First-principles data

Calculations on SrFe2O4 in P-31m with r²SCAN yield a cell volume V (14 atoms) of 202.2 Å³.